Computed values

RbGa(SeO4)2 (P-3) | DFT (r2SCAN) | r2SCAN band gap without spin-orbit coupling 4.02 eV